PBEsol gives Na5NiSN2 [P4/mmm] a volume of the unit cell (9 atoms) of 175.5 Å³.
optB86b-vdW gives tetragonal Fe2B [I4/mcm] a cell volume V of 106.1 Å³ and a number of atoms in the cell of 12.
r2SCAN+U gives MnFe3Sn2(PO4)6 [#146] a cell volume V (hexagonal axes, 108 atoms) of 1327 Å³.
SevenNet-l3i5 (machine-learned potential) predicts that carborundum [#187] has a unit cell volume of 16.55 Å³ and a number of atoms in the cell of 2.
r2SCAN+rVV10 predicts that ordered Cs0.75Rb0.25Ag [#229] has a unit cell volume (16 atoms) of 636.2 Å³.
SevenNet-l3i5 (machine-learned potential) predicts that ordered MgSn0.5Ge0.5O3 [#8] has a cell volume (20 atoms) of 244.8 Å³ and a volume per atom of 12.24 Å³.
PBEsol gives ScMoO2 [#166] a unit cell volume (hexagonal axes) of 148.6 Å³, a number of formula units Z of 3 and a volume per atom of 12.38 Å³.
r2SCAN gives Bi2SnTe2F [P-3m1] a cell volume V of 379.8 Å³ and a number of formula units Z of 2.